{"compound": "cubic HoTe(100) deposited on cubic SrS(100)", "method": "r2SCAN+rVV10", "minimum distance across the interface d_min [Å]": 2.84, "interface dipole potential [eV]": 1.45}
{"compound": "Al4TeSe2S", "space_group": "P3m1", "method": "rev-vdW-DF2", "reciprocal of the direction-averaged inverse hole effective mass [m₀]": 0.318}
{"compound": "In6MoO12", "space_group": "R-3", "system": "indium vacancy", "method": "r2SCAN with HSE06 band edges", "remark": "further charges may be stable", "zero-phonon line energy E_ZPL for capture of a hole by the defect with charge +1 [eV]": 1.89, "Franck–Condon shift for hole capture at charge +1 [eV]": 1.11, "emission peak energy for radiative hole capture in charge state +1 [eV]": 0.78, "luminescence band width at 300 K for capture of a hole by the defect with charge +1 [eV]": 0.58}
{"compound": "amorphous Ge32As20Te20Se28 (at.%)", "method": "r2SCAN+rVV10", "remark": "a learned potential made the glass", "cv (harmonic, 100 K) [J/(g K)]": 0.205, "cv (harmonic, 150 K) [J/(g K)]": 0.243, "cv (harmonic, 200 K) [J/(g K)]": 0.262, "cv (harmonic, 250 K) [J/(g K)]": 0.271, "cv (harmonic, 300 K) [J/(g K)]": 0.277, "cv (harmonic, 400 K) [J/(g K)]": 0.283}
{"compound": "V3Cr5", "space_group": "Cmmm", "method": "DFT (r2SCAN)", "net magnetic moment μ [μB/atom]": 0.24}
{"compound": "BaThAs2", "space_group": "R-3m", "method": "r2SCAN+rVV10", "formation energy relative to the convex hull [meV/atom]": 0.0, "cohesive energy Ec [eV per atom]": 5.26, "density [g/cc]": 6.81, "energy of formation including the spin-orbit interaction [eV per atom]": -1.590}
{"compound": "wurtzite MgSe", "space_group": "P63mc", "system": "Sb substituting for Mg, 1 in 24", "method": "hybrid DFT (HSE06)", "theoretical maximum bandgap in the neighbourhood of the Fermi energy [eV]": 1.346, "theoretical gap between the highest occupied and lowest unoccupied levels [eV]": 1.346, "total magnetic moment per cell [Bohr magnetons]": 1, "largest atomic spin magnetic moment [Bohr magnetons]": 0.404, "expt.": "undoped MgSe (zinc blende, F-43m): band gap 4.05 eV (300 K)"}
{"compound": "Bi2MgO6", "space_group": "P4_2/mnm", "method": "Boltzmann equation in r2SCAN", "relative coherence contribution to the lattice thermal conductivity at 300 K (BTE, r2SCAN) [%]": 1.82, "lattice thermal conductivity anisotropy ratio κ_max/κ_min at 300 K (BTE, r2SCAN)": 1.05, "smallest principal value of the lattice thermal conductivity tensor at 300 K from the Boltzmann transport equation with r²SCAN [W/m-K]": 13.27, "mean relative phonon linewidth at 300 K (BTE, r2SCAN) [%]": 1.22, "BTE-calculated mean phonon thermal conductivity κph at 300 K using the r²SCAN functional [W/m-K]": 13.48, "direction-averaged κL (r2SCAN, 300 K, 50 nm grains) [W/m-K]": 5.8}
{"compound": "CaAl2Si2-type BaCd2As2", "space_group": "P-3m1", "method": "r2SCAN+rVV10", "√⟨u²⟩ per Cartesian component for Ba at 298 K [Å]": 0.098, "√⟨u²⟩ per Cartesian component for Cd at 298 K [Å]": 0.110, "√⟨u²⟩ per Cartesian component for As at 298 K [Å]": 0.095}
{"compound": "Sr2LaTaO6", "space_group": "P21/c", "method": "r2SCAN shifted to the HSE06 gap", "zero-frequency electronic refractive index": 1.97, "ion-clamped dielectric constant": 3.87, "refractive index at a wavelength of 589 nm": 2.01, "Δn (long-wavelength limit)": 0.015, "birefringence at a wavelength of 589 nm": 0.016, "Abbe coefficient": 37}
{"compound": "Ba3InN", "space_group": "P-1", "method": "r2SCAN+rVV10", "cohesive energy Ec [eV per atom]": 3.39, "density [g/cc]": 4.74}
{"compound": "YRhO3", "space_group": "Pnma", "method": "GW (G0W0@r2SCAN)", "theoretical lowest direct bandgap [eV]": 2.12, "QP renormalization factor Z_VBM": 0.71, "spectral weight of the quasiparticle peak at the CBM": 0.72, "theoretical energy gap including spin-orbit interaction [eV]": 2.11, "theoretical direct band gap with SOC [eV]": 2.11}
{"compound": "Mg2Ir", "space_group": "I4/mmm", "method": "DFT (r2SCAN)", "number of 5d electrons per iridium atom in filled states": 8.7, "centroid of the occupied Ir 5d PDOS (EF = 0) [eV]": -2.23}
{"compound": "spinel Co3Se4", "method": "DFT (r2SCAN)", "enthalpy of formation [eV per atom]": -0.34, "expt.": "Co0.75Se (alloy): formation enthalpy -54.5 kJ/mol (298.15 K, recalculated from high-temperature measurements)"}
{"compound": "CsSnI3", "space_group": "P4/mbm", "method": "r2SCAN and r2SCAN+rVV10", "ion-clamped dielectric constant": 7.42, "refractive index (RI)": 2.72, "Δn": 0.306, "reflectivity below the band gap": 0.214, "electronic polarizability volume [Å³ per formula unit]": 37.3, "highest polar longitudinal optical phonon frequency [cm-1]": 134}
{"compound": "Sc3RuC4", "space_group": "C2/m", "method": "DFT (r2SCAN)", "G [GPa]": 123, "Young's modulus [GPa]": 304, "Poisson ratio (ν)": 0.24, "density [g/cc]": 5.11, "bulk modulus under hydrostatic loading [GPa]": 187, "AU": 0.19}